Computed values

formula	symmetry	theory	magnetic moment [μB per formula unit]
ScZrCo₂Si₂	P6̄2m, #189	DFT-r2SCAN	0.00
NaSr₄Fe₁₀P₁₀	I4/m, #87	DFT-PBE	0.00
KIr₂In₉	P6/mmm, #191	DFT-r2SCAN	0.00
YCr₂Mn₁₀	Cmcm, #63	DFT-r2SCAN	15.69